Within PBEsol+DMFT, tetragonal Ni2Rh2AsP [P4mm] is found to have an electronic specific heat coefficient of 2.208 mJ/(mol K²).
Within PBEsol+DMFT, YCo2P2 [I4/mmm] (-1.6% biaxial strain in the (100) plane) is found to have an electronic specific heat coefficient of 26.700 mJ/(mol K²).
tetragonal Pt14PdTi [P4/mmm] was studied in DFT-r2SCAN, where its energy above the ground-state hull equals 27 meV atom⁻¹, its cohesion energy equals 5.77 eV/atom, its DOS at EF equals 1.30 per eV per atom, its unenhanced Sommerfeld coefficient γ equals 49.0 mJ/(mol K²), its volumetric mass density equals 19.7 g/cc and its SOC-corrected formation energy equals -0.247 eV/atom.
orthorhombic Sn5Co6Y3 [Immm] was studied in DFT-r2SCAN, where its energy above the ground-state hull equals 62 meV atom⁻¹, its cohesion energy equals 4.41 eV/atom, its DOS at EF equals 0.64 per eV per atom, its unenhanced Sommerfeld coefficient γ equals 21.0 mJ/(mol K²), its volumetric mass density equals 7.73 g/cc and its SOC-corrected formation energy equals -0.334 eV/atom.
Within DFT-r2SCAN, LaScTaIr2 [I-4m2] is found to have an energy above the ground-state hull of 62 meV atom⁻¹, a cohesion energy of 6.81 eV/atom, a DOS at EF of 0.71 per eV per atom, an unenhanced Sommerfeld coefficient γ of 8.30 mJ/(mol K²), a volumetric mass density of 11.6 g/cc and a SOC-corrected formation energy of -0.780 eV/atom.
A (001) film of Fe4Al3 (about 10 Å thick ({100} on the underlying cubic axes)) was studied in PBEsol+DMFT, where its electronic specific heat coefficient equals 158.20 mJ/(mol K²).
Within r²SCAN+rVV10, harmonic, at constant volume, HfTe [P4/nmm] is found to have a harmonic heat capacity at 298 K by r2SCAN of 48.4 J/(mol K).
hexagonal NiTa5 [P6_3/mmc] was studied in PBEsol+DMFT, where its electronic specific heat coefficient equals 12.858 mJ/(mol K²).
Within DFT-r2SCAN, monoclinic CaGeSiO5 [C2/c] is found to have a heat capacity at 50 K and constant volume of 11.2 J/(mol K), a heat capacity at 100 K and constant volume of 44.0 J/(mol K), a heat capacity at 200 K and constant volume of 101.6 J/(mol K), a heat capacity at 298 K and constant volume of 135.2 J/(mol K), a heat capacity at 600 K and constant volume of 176.8 J/(mol K) and a heat capacity at 1000 K and constant volume of 190.4 J/(mol K).
Within r²SCAN+rVV10, rhombohedral Cd4KAs3 [R-3m] is found to have an energy above the ground-state hull of 0.0 meV atom⁻¹, a cohesion energy of 2.26 eV/atom, a DOS at EF of 0.01 per eV per atom, an unenhanced Sommerfeld coefficient γ of 0.16 mJ/(mol K²) and a volumetric mass density of 5.73 g/cc.
Within r²SCAN+rVV10, rhombohedral Pb2SrSb2 [R-3m] is found to have an energy above the ground-state hull of 0.0 meV atom⁻¹, a cohesion energy of 3.30 eV/atom, a DOS at EF of 0.008 per eV per atom, an unenhanced Sommerfeld coefficient γ of 0.090 mJ/(mol K²), a volumetric mass density of 7.18 g/cc and a SOC-corrected formation energy of -0.529 eV/atom.
Au7In3 with 13 of 42 Au atoms replaced by Zn and 7 of 18 In atoms by Ga was studied in DFT-r2SCAN (remark: it fails the test of stability), where its volume change on formation from the elements equals 0.367 %, its enthalpy of formation from the elements equals -0.171 eV/atom and its energy relative to the lowest-energy decomposition products equals 0.066 eV/atom.